Computed values

PbZr0.75Sn0.25O3/KTaO3 on LaScO3(001) by a dielectric-dependent hybrid + spin-orbit coupling => valence band offset ΔE_v (positive if lower in KTaO₃) 0.728 eV, calculated bandgap of PbZr₀.₇₅Sn₀.₂₅O₃ 3.49 eV, calculated bandgap of KTaO₃ 3.65 eV
GaAs0.6875P0.3125/Zn0.75Mg0.25Se on Ge(110) by HSE06 + spin-orbit coupling => valence band offset ΔE_v (positive if lower in Zn₀.₇₅Mg₀.₂₅Se) 1.02 eV, calculated bandgap of GaAs₀.₆₈₇₅P₀.₃₁₂₅ 1.51 eV, calculated bandgap of Zn₀.₇₅Mg₀.₂₅Se 2.55 eV